KTlSe2 [I4/mcm] / r2SCAN / unit cell volume 473.4 Å³ / number of atoms in the cell 16 / volume per atom 29.59 Å³
monoclinic Sr2Ge2Si [C2/m, monoclinic] / r2SCAN / unit-cell volume (20 atoms) 560.2 Å³
Ti4ZnCoN2 [Amm2] / WC / unit cell volume (16 atoms) 188.8 Å³
orthorhombic W2Al3Ge [Amm2, orthorhombic] / PBEsol / unit cell volume (12 atoms) 180.4 Å³
monoclinic La2O(CN2)2 [C2/c, monoclinic] / r²SCAN+rVV10 / volume of the unit cell (36 atoms) 493.9 Å³
La3Ni4As4 [Immm] / r2SCAN / cell volume 417.3 Å³ / number of atoms in the cell 22
wurtz-kesterite Li2ZnSnS4 / r2SCAN / unit cell volume 342.0 Å³ / number of formula units Z 2 / volume per atom 21.38 Å³
PdF3 [R-3c] / BLYP / cell volume V (hexagonal axes) 337.5 Å³ / number of atoms in the cell 24 / volume per atom 14.06 Å³
tetragonal MnCoIrSi [I-4m2, tetragonal] / r2SCAN / cell volume V (Z = 2) 100.1 Å³
ScInN2 [R-3m] / PET-OMat-S (machine-learned potential) / conventional cell volume (hexagonal axes) 147.3 Å³ / number of formula units Z 3
cubic Zn4SeS3 [P-43m, cubic] / r²SCAN+rVV10 / volume of the unit cell 160.7 Å³ / number of formula units Z 1
monoclinic NbCr7 [C2/m, monoclinic] / HSE06 / volume of the unit cell (16 atoms) 191.2 Å³ / volume per atom 11.95 Å³
monoclinic Ba2NiPdO5 [P21/c, monoclinic] / r²SCAN+U / conventional cell volume 565.9 Å³ / number of atoms in the cell 36
tetragonal MgBePb2As4 [I-4, tetragonal] / r2SCAN / volume of the unit cell 418.1 Å³ / number of formula units Z 2
rhombohedral BiI3 [R-3, rhombohedral] / r²SCAN+rVV10 / volume of the conventional unit cell (hexagonal axes) 1038 Å³ / number of formula units Z 6 / volume per atom 43.24 Å³
tetragonal ScMgAu2 [P4/mmm, tetragonal] / PBEsol / unit cell volume 72.81 Å³ / number of formula units Z 1
monoclinic ZrSi2N4 [Pm, monoclinic] / PBEsol / cell volume (14 atoms) 169.7 Å³ / volume per atom 12.12 Å³
orthorhombic La3Sn2O [Pnma, orthorhombic] / r2SCAN / unit cell volume 740.6 Å³ / number of atoms in the cell 24
cubic LiAg3TiS4 [P-43m, cubic] / PBEsol / unit cell volume 198.3 Å³ / number of atoms in the cell 9
monoclinic La4FeNiO8 [C2/m, monoclinic] / PET-OMat-S (machine-learned potential) (remark: doubtful: it relaxed to a cell whose proportions differ from the given one's by over 8%) / conventional cell volume (28 atoms) 397.2 Å³
Zr2Ir2Cd [Immm] / r2SCAN / volume of the unit cell 188.9 Å³ / number of atoms in the cell 10 / volume per atom 18.89 Å³
tetragonal SrMgSn3 [I-4m2, tetragonal] / PBEsol / volume of the conventional unit cell 289.3 Å³ / number of atoms in the cell 10
monoclinic Ga2SnVO4 [C2/m, monoclinic] / r²SCAN+U+rVV10 / cell volume V 789.8 Å³ / number of formula units Z 8
trigonal WV3C4 [P-3m1, trigonal] / PBEsol / unit cell volume 75.50 Å³ / number of atoms in the cell 8
trigonal VNbN2 [P3m1, trigonal] / PET-OMat-S (machine-learned potential) / cell volume 48.73 Å³ / number of atoms in the cell 4
monoclinic Pb(OH)2 [Cm, monoclinic] / r2SCAN / volume of the conventional unit cell (Z = 4) 245.6 Å³
monoclinic Ir2Cu2S3O3 [Cm, monoclinic] / SevenNet-l3i5 (machine-learned potential) / conventional cell volume (Z = 2) 305.7 Å³
rhombohedral Sr2IrPt [R3m, rhombohedral] / PET-OMat-S (machine-learned potential) / unit-cell volume (hexagonal axes) 414.8 Å³ / number of formula units Z 3
rhombohedral NaLi2BiBr6 [R-3, rhombohedral] / PET-OMat-S (machine-learned potential) / unit cell volume (hexagonal axes, 30 atoms) 917.9 Å³
CaScAlSiO6 [P21/c] / r2SCAN / cell volume (Z = 4) 468.0 Å³
ilmenite (FeTiO3) / HSE06+D3 (remark: D3 may have made this false) / cell volume (hexagonal axes) 308.4 Å³ / number of atoms in the cell 30 / volume per atom 10.28 Å³
monoclinic Sn3Pb3Si4Ge2 [Cm, monoclinic] / HSE06 / volume of the conventional unit cell 687.6 Å³ / number of formula units Z 2